Simulation summary

Compound & Symmetry & System & Functional & Result \\
\hline
LiZn5F12 & Cmmm & - & DFT-r2SCAN & mean Bader charge on lithium atoms 0.93 e; mean Bader charge on zinc atoms 1.59 e; mean Bader charge on fluorine atoms -0.74 e \\
Li2HgTl & P4/mmm & (114)-oriented surface & r²SCAN+rVV10 & electron work function 3.34 eV \\
FeGa4Al & I4/mcm & - & DFT-r2SCAN & average volume per atom 15.8 Å3/atom \\
K2WF6 & P42/mnm & - & r²SCAN+U & average volume per atom 18.9 Å3/atom \\
Ti4InPb & Amm2 & m/n superlattice, m = 1, n = 1 & TM & calculated band gap 0.00 eV \\
Rb8Fe2O7 & P21/c & (110) surface, ending in Rb over Rb, from the bulk band edges & r²SCAN+U & CBM depth below vacuum 0.10 eV \\
Fr5PaO5 & C2/m & - & DFT-HSE06 & calculated minimum vertical gap between the valence and conduction bands 2.38 eV; calculated energy gap including spin-orbit interaction 2.15 eV; calculated smallest direct gap including spin–orbit coupling (SOC) 2.22 eV \\
Ca2BiSbO6 & R3 & neutral missing oxygen atom (v_O) (4-fold site), 40-atom host supercell, chemical potentials taken from the elemental phases & DFT-PBEsol & formation enthalpy 3.92 eV \\
K(HF)(H2PO4) & P2_1/c & - & DFT-r2SCAN & bulk elastic modulus 22 GPa \\
TiRuP2O8 & Amm2 & - & DFT-r2SCAN & enthalpy of formation -1.59 eV atom⁻¹ \\
Bi3InO6 & R-3 & Pb on Bi's site, in the growth that favours it most & r²SCAN with HSE06 band edges & formation energy at the VBM for charge state -1 1.75 eV \\
Bi2FeTiO6 & C2/c & - & r²SCAN+U & electron effective mass m_e* along the b direction 0.61 m0; effective electron mass at 4° to the [10−1] direction 0.68 m0; effective electron mass at 4° to the [101] direction 1.1 m0 \\
CeFe2Ge2 & I4/mmm & - & DFT-r2SCAN & ε′(633 nm) 0.03; imaginary part of the dielectric function at 633 nm 18 \\
Ca2Au3ZnSi4 & P-4m2 & - & DFT-r2SCAN & occupation n_5d per Au atom 9.6; occupied Au 5d band centre relative to E_F -5.83 eV; occupation n_3d per Zn atom 10; occupied Zn 3d band centre relative to E_F -7.68 eV; occupation n_3p per Si atom 3.4; occupied Si 3p band centre relative to E_F -3.55 eV \\
Al17O21N3 & P1 & carbon dopant on a nitrogen site (C_N), site 1a: 0.48 0.24 0.51 & r²SCAN with HSE06 band edges & PL band width W(300 K) for hole capture by the -1 state 0.78 eV \\
CoPS (cobalt phosphosulfide) & Pca2_1 & - & DFT-r2SCAN & stiffness coefficient c44 117 GPa; stiffness coefficient c55 116 GPa; stiffness coefficient c66 118 GPa \\